DFT results

CaCo$_{2}$Si$_{2}$ in I4/mmm; HSEsol; cell volume (10 atoms): 142.8 Å³; volume per atom: 14.28 Å³
ordered TiIn$_{0.5}$Ga$_{0.5}$ in P4/mmm; r2SCAN meta-GGA; unit cell volume (4 atoms): 68.72 Å³
Ca$_{2}$LaSnN in P4/mmm; r2SCAN+rVV10; unit cell volume (5 atoms): 121.2 Å³
TiAlCu$_{2}$ in P4/nmm; r2SCAN meta-GGA; conventional cell volume (Z = 2): 108.5 Å³; volume per atom: 13.57 Å³
ErTaC2 in R-3m; SevenNet-0 (machine-learned potential); cell volume V (hexagonal axes, 12 atoms): 157.3 Å³
MnPtAlSn in F$\bar{4}$3m; PET-OMat-S (machine-learned potential); unit cell volume (Z = 4): 279.6 Å³
CdZn$_{2}$Ga$_{2}$O$_{6}$ in R3m; SevenNet-0 (machine-learned potential); unit cell volume (hexagonal axes): 403.4 Å³; number of formula units Z: 3
Li$_{2}$NbVS$_{4}$ in P$\bar{6}$m2; PET-OMat-S (machine-learned potential); unit-cell volume: 121.7 Å³; number of atoms in the cell: 8; volume per atom: 15.21 Å³
scacchite (MnCl2) in R-3m; rev-vdW-DF2 (remark: not the ground state); volume of the unit cell (hexagonal axes): 201.8 Å³; number of atoms in the cell: 9
K$_{2}$AcLuSe$_{4}$ in P2/m; r2SCAN+SOC; cell volume V: 250.5 Å³; number of atoms in the cell: 8; volume per atom: 31.31 Å³
BaZr(BO3)2 in R-3; r2SCAN+rVV10; unit cell volume (hexagonal axes): 388.5 Å³; number of formula units Z: 3
W$_{2}$TiMoTe$_{8}$ in Pmm2; r2SCAN+rVV10; volume of the unit cell (12 atoms): 312.7 Å³; volume per atom: 26.06 Å³
ZrSiC$_{2}$ in P6$_{3}$mc; r2SCAN meta-GGA; unit cell volume: 106.6 Å³; number of formula units Z: 2
MgScTi$_{2}$CN$_{3}$ in R3m; r2SCAN meta-GGA; conventional cell volume (hexagonal axes, 24 atoms): 247.4 Å³; volume per atom: 10.31 Å³
ZnTiPt$_{6}$ in P4/mmm; r2SCAN+SOC; unit-cell volume: 118.8 Å³; number of atoms in the cell: 8
Pt3Mg7 in Im-3m; MACE-MPA-0 (machine-learned potential); unit-cell volume: 805.2 Å³; number of formula units Z: 4
vacancy-ordered double perovskite Cs2HfBr6 in Fm-3m; r2SCAN meta-GGA; conventional cell volume: 1321 Å³; number of formula units Z: 4
Cs$_{3}$HBr$_{2}$ in P$\bar{6}$m2; PET-MAD-S 1.6 (machine-learned potential); unit cell volume: 261.0 Å³; number of formula units Z: 1; volume per atom: 43.51 Å³
NiAs-type SnCu in P6$_{3}$/mmc; rev-vdW-DF2; unit cell volume (4 atoms): 75.91 Å³
KNiSbO$_{4}$ in Cm; r2SCAN+U; unit cell volume (Z = 2): 202.2 Å³
B2 NiAl; GGA-PBEsol; cell volume (2 atoms): 23.45 Å³; volume per atom: 11.73 Å³
Co4ZnAl3 in P4/mmm; PET-OMat-S (machine-learned potential); unit cell volume: 93.19 Å³; number of atoms in the cell: 8
orthorhombic BaBr2 in Pnma; revTPSS; cell volume V: 410.8 Å³; number of formula units Z: 4
Mg4Pd3AuAl2 in C2; GGA-PBEsol; volume of the conventional unit cell: 350.8 Å³; number of formula units Z: 2
Ti$_{3}$PdPt$_{3}$AlGe$_{4}$ in R3m; r2SCAN meta-GGA; volume of the conventional unit cell (hexagonal axes, Z = 3): 628.6 Å³
Pt$_{2}$AgAu in P2/m; r2SCAN+SOC; unit cell volume (Z = 1): 64.39 Å³
LiSr$_{2}$NH$_{2}$ in Pnma; r2SCAN meta-GGA; cell volume V (24 atoms): 402.0 Å³
AuVO4 in P42/m; GGA-PBE; unit cell volume: 226.1 Å³; number of formula units Z: 2; volume per atom: 18.84 Å³
Nb$_{8}$Ag in I4/mmm; GFN1-xTB (tight binding); volume of the unit cell: 324.9 Å³; number of formula units Z: 2
Hg2SO4 in P2/c; MACE-MPA-0+D3(BJ) (machine-learned potential); cell volume (Z = 2): 242.9 Å³; volume per atom: 17.35 Å³
Pt$_{2}$CuGa$_{2}$ in P$\bar{3}$m1; rev-vdW-DF2; unit cell volume (Z = 1): 80.25 Å³
CsNdCdTe$_{3}$ in Cmcm; r2SCAN+rVV10; unit cell volume: 919.9 Å³; number of atoms in the cell: 24